Calculated properties

Crystal & Symmetry & System & Method & Remark & 600 K Seebeck coefficient when doped to 1e+18 carriers per cubic centimeter [μV K⁻¹] & 600 K Seebeck coefficient when doped to 1e+19 carriers per cubic centimeter [μV K⁻¹] & 600 K Seebeck coefficient when doped to 1e+20 carriers per cubic centimeter [μV K⁻¹] & 600 K Seebeck coefficient when doped to 1e+21 carriers per cubic centimeter [μV K⁻¹] \\
\hline
BiGa2S4 & P4/nnc & electrons & r2SCAN with spin–orbit coupling & - & -700 & -502 & -302 & -92 \\
rock salt ScN & - & electrons & r2SCAN with spin–orbit coupling & The undoped crystal's own electrons and holes change the coefficient by 10 μV/K or more up to 10¹⁹ per cm³ at 600 K and up to 10¹⁹ at 900 K, and the second set's often at heavier doping and lower temperature too. Those values hang on the gap, and on giving electrons and holes the same relaxation time. r2SCAN usually makes a gap too narrow. HSE06 gives these bands a gap of 0.91 eV & -181 & -315 & -164 & -49 \\